Calculated properties

formula; space group; case; functional; result
Rb5H3Cl2(010) surface; C2/m; thickness t = 4.3 Å; HSE; "film thickness measured between the outermost atomic centers 3.010 Å; separation of the closest pair of atoms 2.726 Å"
LaMgSn; P4/nmm; -; r²SCAN; V/N 28.5 Å^3/atom